[r2SCAN+rVV10] C18H19N (C2): number of electrons in occupied 2p states per C atom = 2.9, barycentre of the filled part of the C 2p band referenced to the valence band edge Ev = -4.39 eV, number of electrons in occupied 1s states per H atom = 0.7, barycentre of the filled part of the H 1s band referenced to the valence band edge Ev = -5.11 eV, number of electrons in occupied 2p states per N atom = 3.6, barycentre of the filled part of the N 2p band referenced to the valence band edge Ev = -3.09 eV
[r²SCAN] MnPd12In3 (P4/mmm, tetragonal): number of electrons in occupied 3d states per Mn atom = 5.4, Mn 3d-band center vs. EF (occupied states) = -2.94 eV, number of electrons in occupied 4d states per Pd atom = 9.4, Pd 4d-band center vs. EF (occupied states) = -2.54 eV, number of electrons in occupied 5s states per In atom = 1.1, In 5s-band center vs. EF (occupied states) = -6.00 eV
[r²SCAN] CsRb2IrF6 (Pmmn, orthorhombic): number of electrons in occupied 2p states per F atom = 5.7, barycentre of the filled part of the F 2p band referenced to the valence band edge Ev = -4.78 eV
[r2SCAN+rVV10] Ba6Bi2SbP (P2_1/c, monoclinic): number of electrons in occupied 5s states per Sb atom = 1.8, barycentre of the filled part of the Sb 5s band referenced to the valence band edge Ev = -7.42 eV, number of electrons in occupied 5p states per Sb atom = 5.0, barycentre of the filled part of the Sb 5p band referenced to the valence band edge Ev = -0.62 eV, number of electrons in occupied 3p states per P atom = 5.0, barycentre of the filled part of the P 3p band referenced to the valence band edge Ev = -0.87 eV
[r²SCAN] Y2Cu4GaSi3 (P-4m2, tetragonal): number of electrons in occupied 4d states per Y atom = 2.3, Y 4d-band center vs. EF (occupied states) = -2.78 eV, number of electrons in occupied 3d states per Cu atom = 9.7, Cu 3d-band center vs. EF (occupied states) = -3.91 eV, number of electrons in occupied 4s states per Ga atom = 1.2, Ga 4s-band center vs. EF (occupied states) = -7.11 eV
[r²SCAN] CoPd4Au (Pmmm, orthorhombic): number of electrons in occupied 3d states per Co atom = 7.5, Co 3d-band center vs. EF (occupied states) = -2.80 eV, number of electrons in occupied 4d states per Pd atom = 9.4, Pd 4d-band center vs. EF (occupied states) = -2.52 eV, number of electrons in occupied 5d states per Au atom = 9.7, Au 5d-band center vs. EF (occupied states) = -4.14 eV
[r2SCAN+rVV10] InSnBi2 (P4/mmm, tetragonal): number of electrons in occupied 5s states per In atom = 1.5, In 5s-band center vs. EF (occupied states) = -4.45 eV, number of electrons in occupied 5p states per In atom = 1.6, number of electrons in occupied 5s states per Sn atom = 1.8, Sn 5s-band center vs. EF (occupied states) = -6.50 eV, number of electrons in occupied 5p states per Sn atom = 2.3
[r2SCAN+rVV10] Rb3U3GeSe8 (R-3m, rhombohedral): number of electrons in occupied 4p states per Rb atom = 6.0, Rb 4p-band center vs. EF (occupied states) = -11.91 eV, number of electrons in occupied 6d states per U atom = 2.2, number of electrons in occupied 5f states per U atom = 3.0, U 5f-band center vs. EF (occupied states) = -0.81 eV, number of electrons in occupied 4s states per Ge atom = 1.9
[r2SCAN+rVV10] Ba4SbP (P4/mmm, tetragonal): number of electrons in occupied 3p states per P atom = 4.9, P 3p-band center vs. EF (occupied states) = -2.45 eV
[r²SCAN] VW5Cr4 (P4/mmm, tetragonal): number of electrons in occupied 3d states per V atom = 3.9, V 3d-band center vs. EF (occupied states) = -1.98 eV, number of electrons in occupied 5d states per W atom = 4.9, W 5d-band center vs. EF (occupied states) = -2.97 eV, number of electrons in occupied 3d states per Cr atom = 5.2, Cr 3d-band center vs. EF (occupied states) = -2.30 eV
[r²SCAN] AuPa(PO4)2 (C2/m): number of electrons in occupied 5d states per Au atom = 9.5, barycentre of the filled part of the Au 5d band referenced to the valence band edge Ev = -0.95 eV, number of electrons in occupied 6d states per Pa atom = 1.6, barycentre of the filled part of the Pa 6d band referenced to the valence band edge Ev = -5.41 eV, number of electrons in occupied 5f states per Pa atom = 1.4, barycentre of the filled part of the Pa 5f band referenced to the valence band edge Ev = -4.04 eV
[r2SCAN+rVV10] KPb2Cl5 (P2_1/c, monoclinic): number of electrons in occupied 3p states per K atom = 6.0, barycentre of the filled part of the K 3p band referenced to the valence band edge Ev = -11.90 eV, number of electrons in occupied 6s states per Pb atom = 2.0, barycentre of the filled part of the Pb 6s band referenced to the valence band edge Ev = -5.88 eV, number of electrons in occupied 6p states per Pb atom = 1.2, number of electrons in occupied 3p states per Cl atom = 5.5
[r²SCAN] Nb2RhAu (P4/mmm, tetragonal): number of electrons in occupied 4d states per Nb atom = 4.2, Nb 4d-band center vs. EF (occupied states) = -2.28 eV, number of electrons in occupied 4d states per Rh atom = 8.1, Rh 4d-band center vs. EF (occupied states) = -3.13 eV, number of electrons in occupied 5d states per Au atom = 9.5, Au 5d-band center vs. EF (occupied states) = -5.30 eV
[r²SCAN] Ti3NiGa2C (Fd-3m, cubic): number of electrons in occupied 3d states per Ti atom = 2.8, Ti 3d-band center vs. EF (occupied states) = -2.00 eV, number of electrons in occupied 3d states per Ni atom = 8.8, Ni 3d-band center vs. EF (occupied states) = -2.22 eV, number of electrons in occupied 4s states per Ga atom = 1.1, Ga 4s-band center vs. EF (occupied states) = -7.01 eV
[r2SCAN+U] Nd3Ti3O8Se2 (P21/m): number of electrons in occupied 5d states per Nd atom = 1.3, barycentre of the filled part of the Nd 5d band referenced to the valence band edge Ev = -4.29 eV, number of electrons in occupied 3d states per Ti atom = 2.0, barycentre of the filled part of the Ti 3d band referenced to the valence band edge Ev = -5.11 eV, number of electrons in occupied 2p states per O atom = 4.9, barycentre of the filled part of the O 2p band referenced to the valence band edge Ev = -4.93 eV
[r²SCAN] YBiO4 (I4_1/a, tetragonal): number of electrons in occupied 4d states per Y atom = 1.1, barycentre of the filled part of the Y 4d band referenced to the valence band edge Ev = -2.30 eV, number of electrons in occupied 6s states per Bi atom = 1.0, barycentre of the filled part of the Bi 6s band referenced to the valence band edge Ev = -8.27 eV, number of electrons in occupied 6p states per Bi atom = 1.1, barycentre of the filled part of the Bi 6p band referenced to the valence band edge Ev = -3.57 eV
[r2SCAN+U] Co2Sc2O7 (I4_1/a, tetragonal): number of electrons in occupied 3d states per Co atom = 6.9, barycentre of the filled part of the Co 3d band referenced to the valence band edge Ev = -3.36 eV, number of electrons in occupied 3d states per Sc atom = 1.1, barycentre of the filled part of the Sc 3d band referenced to the valence band edge Ev = -3.03 eV, number of electrons in occupied 2p states per O atom = 4.9, barycentre of the filled part of the O 2p band referenced to the valence band edge Ev = -2.81 eV
[r2SCAN+rVV10] FrY5Te8 (C2/m, monoclinic): number of electrons in occupied 4d states per Y atom = 1.8, number of electrons in occupied 5s states per Te atom = 1.7, barycentre of the filled part of the Te 5s band referenced to the valence band edge Ev = -10.30 eV, number of electrons in occupied 5p states per Te atom = 4.7, barycentre of the filled part of the Te 5p band referenced to the valence band edge Ev = -1.85 eV
[r2SCAN+rVV10] NaLa2InSe4 (P2/m, monoclinic): number of electrons in occupied 4p states per Se atom = 4.7, barycentre of the filled part of the Se 4p band referenced to the valence band edge Ev = -2.88 eV
[r²SCAN] PrPd2O4 (I4_1/a, tetragonal): number of electrons in occupied 5d states per Pr atom = 1.2, Pr 5d-band center vs. EF (occupied states) = -3.63 eV, number of electrons in occupied 4d states per Pd atom = 8.4, Pd 4d-band center vs. EF (occupied states) = -2.78 eV, number of electrons in occupied 2p states per O atom = 4.9, O 2p-band center vs. EF (occupied states) = -3.32 eV
[r²SCAN] Sc4NiBi2 (I4/mcm, tetragonal): number of electrons in occupied 3d states per Sc atom = 1.8, Sc 3d-band center vs. EF (occupied states) = -1.60 eV, number of electrons in occupied 3d states per Ni atom = 8.7, Ni 3d-band center vs. EF (occupied states) = -2.37 eV, number of electrons in occupied 6s states per Bi atom = 1.7, Bi 6s-band center vs. EF (occupied states) = -10.88 eV
[r²SCAN] CaPd2Au (P4/mmm, tetragonal): number of electrons in occupied 4d states per Pd atom = 9.6, Pd 4d-band center vs. EF (occupied states) = -2.27 eV, number of electrons in occupied 5d states per Au atom = 9.8, Au 5d-band center vs. EF (occupied states) = -4.33 eV
[r²SCAN] Na3YF7 (Cm, monoclinic): number of electrons in occupied 4d states per Y atom = 1.0, Y 4d-band center vs. EF (occupied states) = -2.48 eV, number of electrons in occupied 2p states per F atom = 5.6, F 2p-band center vs. EF (occupied states) = -1.83 eV
[r2SCAN+rVV10] C24H24Cu2N6O12 (P-1, triclinic): number of electrons in occupied 2p states per C atom = 2.7, barycentre of the filled part of the C 2p band referenced to the valence band edge Ev = -5.20 eV, number of electrons in occupied 2p states per O atom = 4.7, barycentre of the filled part of the O 2p band referenced to the valence band edge Ev = -3.62 eV